First-principles data

a-ZrO₀.₈N₀.₈ / r2SCAN+rVV10 (remark: a learned potential made the glass) / high-frequency dielectric constant: 6.58 / static relative permittivity: 30.7